Compound & Symmetry & Functional & Unit cell volume (Z = 1) [Å³] & Volume per atom [Å³] \\
\hline
Sc$_{8}$CoIr & No. 2 & vdW-DF3-opt1 & 202.9 & 20.29 \\